Simulation summary

[DFT-r2SCAN] MnPt₄Ti₂V [Cmmm, orthorhombic]: net spin moment = 0.79 μ_B/atom
[DFT-r2SCAN] O₈S₂SrZn [R3̄, rhombohedral]: electron effective mass m* = 0.53 m_0
[r2SCAN+rVV10] HoITe [Pmmn, orthorhombic] (remark: 4f levels left out): distance to the convex hull = 4 meV per atom, calculated density = 6.22 g/cm3, formation energy with SOC = -1.615 eV atom⁻¹
[DFT-r2SCAN] PbSe₂Zn [Pmn2₁, orthorhombic]: wavenumber of the lowest-lying optical phonon at the Brillouin zone centre (negative if imaginary) = 26.42 1/cm
[DFT-r2SCAN] B₂Mg₂Ni₅Zn [P4/mbm, tetragonal]: volume-normalized absorption cross section of a small nanosphere in water (400–700 nm) = 24 μm²/μm³, volume-normalized absorption cross section of a small nanosphere in water (700–1350 nm) = 5.2 μm²/μm³
[DFT-r2SCAN] ν-BO₃Sm, at 600 K: 50% thermal conductivity accumulation frequency = 61 1/cm, 90% thermal conductivity accumulation frequency = 204 1/cm
[DFT-r2SCAN] CrSe₆V₃ [P1̄, triclinic]: ħω_p = 0.61 eV, root-mean-square Fermi velocity = 1.18 ×10⁵ m/s, ρ·λ = 174 ×10⁻¹⁶ Ω m², minimum plasma frequency = 0.45 eV, Drude plasma energy (maximum over directions) = 0.78 eV, product of resistivity and electron mean free path along the most favourable axis = 120 ×10⁻¹⁶ Ω m²
[vdW-DF3-opt2] orthorhombic FeSe₂: elastic stiffness constant C33 = 244 GPa, elastic stiffness constant C44 = 72.3 GPa, elastic stiffness constant C66 = 120 GPa
[DFT-r2SCAN] CuMg14AlO16 [Pmmm]: phonon cut-off frequency ν_max = 775 1/cm, zone-center wavenumber νLO of the highest longitudinal mode = 775 1/cm, DOS-weighted average phonon frequency ωav = 390 1/cm, first-moment Debye temperature = 749 K, largest gap in the vibrational density of states (VDOS) = 0 1/cm, ZPVE = 72.6 meV per atom
[r2SCAN with HSE06 band edges] Ag₃PSe₄ [Pmn2₁, orthorhombic], Br replacing Se (BrSe), site 2a at 0 0.81 0.07: number of unpaired electrons in the +1 charge state = 0.00, number of unpaired electrons in the 0 charge state = 1, number of unpaired electrons in the -1 charge state = 0.00
[SevenNet-l3i5 (machine-learned potential)] AlCTi₃ [Pm3̄m, cubic], +0.75% uniaxial strain along [110] (remark: without LO-TO splitting): highest phonon wavenumber at q = 0 (without LO–TO splitting) = 598 1/cm
[r2SCAN+rVV10] CdSbCl [Ima2]: electron effective mass m* = 0.23 m_0
[ensemble Monte Carlo (on r2SCAN's valleys corrected by HSE06, with an input set by hand)] Ag₂O₄SiZn [Pc, monoclinic], bands: hse06, direction: fastest, kelvin: 600, field: 100, length: 50, screening: 0.01 (remark: with an input chosen by hand): electron peak velocity v_peak at 600 K = 1.30 10⁷ cm/s, applied field at 600 K needed to bring electrons to 90% of their highest drift velocity = 28 kV/cm, electron peak-velocity field at 600 K = 39 kV/cm, (v_peak − vd(2E_peak))/v_peak for electrons at 600 K = 25 %, electron drift velocity at 100 kV/cm and 600 K = 0.82 10⁷ cm/s, average electron energy at 100 kV/cm and 600 K = 1.84 eV
[r2SCAN+rVV10] AuBaSr [I4mm, tetragonal]: bandwidth of hyperbolic dispersion = 0.00 eV, interband ε2 averaged over 800–2500 nm = 21
[r2SCAN shifted to the HSE06 gap] Ba₃Sn₂ [P4₃2₁2, tetragonal]: n(E ⊥ c) at 589 nm = 3.57, refractive index nc at 589 nm = 3.13
[DFT-r2SCAN] Na₂O₂ [Cmce, orthorhombic]: bulk elastic modulus = 53 GPa
[r2SCAN+SOC] Ba₂Bi₂O₅ [P4/mmm, tetragonal], hole-type charge carriers (remark: The undoped crystal's own electrons and holes change the coefficient by 10 μV/K or more up to 10²⁰ per cm³ at 300 K, up to 10²⁰ at 600 K and up to 10²⁰ at 900 K, and the second set's often at heavier doping and lower temperature too. Those values, of which some even have their sign reversed, hang on the overlap, and on giving electrons and holes the same relaxation time. r2SCAN can close a real gap. HSE06 gives these bands no gap): Seebeck coefficient at 600 K and a carrier concentration of 1e+18 cm⁻³ = -25 uV/K, Seebeck coefficient at 600 K and a carrier concentration of 1e+19 cm⁻³ = -25 uV/K, Seebeck coefficient at 600 K and a carrier concentration of 1e+20 cm⁻³ = -21 uV/K, Seebeck coefficient at 600 K and a carrier concentration of 1e+21 cm⁻³ = 22 uV/K
[DFT-r2SCAN] Ag₅LaSe₄ [Immm, orthorhombic]: mean atoms-in-molecules (AIM) charge on Ag = 0.31 e, mean atoms-in-molecules (AIM) charge on La = 1.82 e, mean atoms-in-molecules (AIM) charge on Se = -0.85 e
[DFT-r2SCAN] MgHfZr2N [P4/mmm]: λ_dip (reflectance) = 560 nm, reflectance at the dip = 46 %
[r2SCAN+rVV10] ZrH₂(101) on tetragonal GeO₂(100) (remark: this method failed a lab check: work of separation): separation work = 1.90 J m⁻²
[DFT-r2SCAN] Ba₈Ca₂Sr [C2/m, monoclinic]: rigidity modulus = 5.3 GPa, elastic modulus = 13.5 GPa, Poisson's ratio = 0.27, calculated density = 3.09 g/cm3, bulk modulus = 9.7 GPa, universal anisotropy index A^U = 2.6
[DFT-r2SCAN] NbO₉RbS₂ [Pnma, orthorhombic]: number of electrons in occupied 4p states per Rb atom = 6.0, Rb 4p-band center vs. VBM (occupied states) = -7.85 eV, number of electrons in occupied 4d states per Nb atom = 2.6, Nb 4d-band center vs. VBM (occupied states) = -3.57 eV, number of electrons in occupied 3p states per S atom = 1.2, S 3p-band center vs. VBM (occupied states) = -6.05 eV
[DFT-r2SCAN] alpha-Al₂Ca₃N₄: theoretical bandgap energy = 2.85 eV
[DFT-r2SCAN] MgInCr4Se8 [F-43m]: net spin moment = 0.91 μ_B/atom